DFT results

r2SCAN meta-GGA run on Nb₅P₆ (P6₃/mcm, hexagonal) finished: conventional cell volume = 374.2 Å³, number of formula units Z = 2, volume per atom = 17.01 Å³
r2SCAN meta-GGA run on B1 ZnSe finished: conventional cell volume (8 atoms) = 150.2 Å³, volume per atom = 18.78 Å³